Calculated properties

AgMg2InS4 (001) (space group I-42m), outermost layer a half layer of AgIn, subsurface 2 S, from the bulk band edges by DFT (r2SCAN) => conduction band minimum below the vacuum level 4.82 eV
HfPtAu7 (space group Imm2) by hybrid DFT (HSE06) => ΔHf -0.21 eV/atom
TaVAl6 (space group Cmmm), ε_biax = -1% in the (010) plane by DFT-PBEsol => average volume per atom 14.8 Å³/atom
ScRhCuAu (space group Pmmm) by DFT (r2SCAN) => main component Vzz of the EFG tensor at Cu -2.71 ×10²¹ V/m², electric field gradient asymmetry η at the copper nucleus 0.43, magnitude of e²qQ/h at the Cu site 14.4 MHz, highest-frequency Cu NQR line 7.42 MHz
Cu/InAs(001) contact by DFT (r2SCAN) => interface energy per unit area 1.03 J m-2
Y3Sc2InN6 (space group C2/m), uniaxially strained by +2.4% along [010] by DFT-PBEsol => computed Eg 0.56 eV
Bi2MnPdO6 (space group R3) by r²SCAN+U => electron DOS mass mde 2.4 m₀, effective density of states for electrons at T = 300 K 9.2e+19 cm^-3, separation between the lowest conduction band and the next one of the same spin 0.37 eV, hole effective mass 2.9 m₀, density-of-states mass md* for holes 4.8 m₀, VB effective density of states at 300 K 2.7e+20 cm^-3
YAuGa3 (space group I4mm) by DFT (r2SCAN) => occupation n_4p per Ga atom 2.3, occupied Ga 4p band centre relative to EF -3.90 eV
FeP3 (space group P-1) by DFT (r2SCAN) => electron DOS mass mde 3.0 m₀, effective density of states for electrons at T = 300 K 1.3e+20 cm^-3, CB1–CB2 separation 0.23 eV, hole effective mass 2.7 m₀, density-of-states mass md* for holes 3.4 m₀, VB effective density of states at 300 K 1.6e+20 cm^-3
Sn3S5Se (space group P31m), ε_biax = -1.5% in the (0001) plane by PET-OMAD-S+D3(BJ) (machine-learned potential) => total energy per atom referenced to zero strain 4.406 meV atom⁻¹, mean in-plane stress σ∥ (positive = tensile) -2.211 GPa
Ca2Sc2CBi2 (space group I4/mmm) by DFT (r2SCAN) => Ca-3d N(EF) per eV per Ca atom 0.013, Sc-3d N(EF) per eV per Sc atom 0.040, C-2p N(EF) per eV per C atom 0.037, Bi-6s N(EF) per eV per Bi atom 0.001, Bi-6p N(EF) per eV per Bi atom 0.020
Ni(VO)2(PO4)2 (space group P2_1/c) by r²SCAN+U and HSE06 => static relative permittivity 8.7
tetragonal barium molybdate by hybrid DFT (HSE06) => top Γ-point phonon frequency ν_max with the long-range dipole-dipole (LO-TO) correction 937 cm^-1
ordered Hf0.5Zr0.5Si2 (space group Amm2) by DFT (r2SCAN) => mean net atomic charge of Hf from Bader analysis 1.45 e, mean net atomic charge of Zr from Bader analysis 1.42 e, mean net atomic charge of Si from Bader analysis -0.72 e
ZnSnF4 (space group P1) by DFT (r2SCAN) => Zn–F nearest-neighbor distance 1.94 Å, Sn–F nearest-neighbor distance 2.07 Å
Cs4CuAu3Ge4S16 (011) (space group Cmmm) by DFT (r2SCAN) (remark: may be polar) => surface energy per unit area 0.27 J m-2